Simulation summary

| Formula | Symmetry | Functional | Remark | Result |
|---|---|---|---|---|
| Zr6Cr3Ir2Pt | No. 65 | r2SCAN+rVV10 | another spin order may be lower | net moment per formula unit 2.95 μB |
| CoNb2O6 | C2/m | mBJ | other calculations of this phase find no net moment | total magnetization 3.00 μB per formula unit |
| Al3SbTe3 | No. 8 | r2SCAN+rVV10 | - | magnetic moment 0.00 μB/formula unit |
| HgTe | No. 205 | r2SCAN+rVV10 | - | magnetic moment 0.00 μB/formula unit |
| 2H-PbI2 | P-3m1 | r2SCAN | - | net magnetic moment 0.00 μB/formula unit |
| La4Ge3 | No. 220 | r2SCAN | - | total magnetic moment per formula unit 0.00 μB |
| Ga4Sb3P | No. 215 | r2SCAN+rVV10 | - | net moment per formula unit 0.00 μB |
| Ca5Au2N4 | P4/ncc | r2SCAN | - | net magnetisation per formula unit 0.00 μ_B |
| Mg7Au | No. 229 | r2SCAN | - | total magnetic moment per formula unit 0.00 μB |
| MgCr6P4 | No. 187 | r2SCAN | - | total magnetic moment 0.00 μB/formula unit |
| Cs2Ta3IO12 | No. 212 | r2SCAN | - | total spin moment 0.00 μB per formula unit |
| AlV(BO3)2 | No. 148 | r2SCAN+U | the magnetic order is undecided | magnetic moment per formula unit 2.0 μB |
| K3Ba2Bi3 | No. 121 | r2SCAN+rVV10 | - | net magnetic moment 0.00 μB per formula unit |
| Rh2H3 | P-4m2 | r2SCAN | the magnetic order is undecided | total magnetic moment 0.28 μB/formula unit |
| Sc4FeAl3 | No. 229 | r2SCAN | - | total magnetic moment per formula unit 0.55 μB |
| RbBaNb2S6 | No. 164 | r2SCAN | - | net magnetisation per formula unit 0.00 μ_B |
| Fe2Te | No. 164 | rVV10 | - | magnetic moment per formula unit 3.62 μB |
| CaMnSn | P4/nmm | r2SCAN | not the ground state | total spin moment 4.52 μB/formula unit |
| CaRuO4 | No. 60 | r2SCAN | - | total magnetic moment per formula unit 0.00 μB |
| Bi2NiHfO6 | No. 166 | r2SCAN+U+rVV10 | - | total spin moment 0.00 μB per formula unit |
| ThICl3 | I213 | PBE | - | total spin moment 0.00 μB per formula unit |
| Li2Cr3OsO8 | No. 166 | r2SCAN | - | net magnetisation per formula unit 0.00 μ_B |
| HgCd2Te3 | No. 36 | r2SCAN | - | total magnetic moment 0.00 μB per formula unit |
| BaPdF4 | No. 140 | r2SCAN | - | magnetic moment 0.00 μB/formula unit |
| Hf3Zn3O | Fd-3m | r2SCAN+rVV10 | - | total spin moment 0.20 μB/formula unit |
| InTi4N3 | No. 194 | PBEsol | - | total magnetic moment 0.00 μB/formula unit |
| YTh3 | No. 187 | PBEsol | - | net magnetic moment 0.00 μB per formula unit |
| Sr2Ti2O5 | Pbam | r2SCAN+U | - | magnetic moment per formula unit 0.00 μB |
| FePd | No. 221 | PBE | not the ground state | magnetic moment per formula unit 3.43 μB |
| La4In4TeI | P-6m2 | r2SCAN+rVV10 | - | total magnetic moment per formula unit 0.00 μB |
| TiVSi | No. 129 | r2SCAN | - | total spin moment per formula unit 0.00 μB |
| MnZn3 | No. 62 | r2SCAN | - | magnetic moment 0.00 μB per formula unit |